Crystal; Space group; Method; Zero-point shift of the gap [meV]; Shift of the gap at 300 K from the static crystal's [meV]; Change of the gap with temperature near 300 K [meV/K]
K2PdF4; P4/mmm; PBEsol's harmonic phonons, and in part a learned potential's expansion of a structure that it relaxed and DFT didn't; -674; -966; -1.752